Task: estimate the Boltzmann transport at a constant relaxation time (r2SCAN's bands fitted to HSE06's, with spin-orbit coupling) result for P2Se3 (space group P21/c) (temperature: 600, bands: hse06, doping: 21).
Answer: S (p-type, 10²¹ cm⁻³, 600 K, constant τ) 150 uV/K, conductivity effective mass m*c at 600 K for a hole concentration of 10²¹ cm⁻³ 2.88 m0, p-type Fermi surface complexity factor Nv*K* (10²¹ cm⁻³, 600 K) 1.1, maximum p-type power factor at 600 K (τ = 10 fs) 22.7 μW/(cm K²), doping-optimized p-type power factor along the most favorable axis at 600 K for a 10 fs scattering time 39.1 μW/(cm K²) and p-type power factor anisotropy at 600 K (best-axis peak over worst-axis value at the same doping) 2.9